Computed values

- Ir$_{2}$AlB$_{2}$ (space group No. 139): PBE magnetic moment per atom 0.00 μB/atom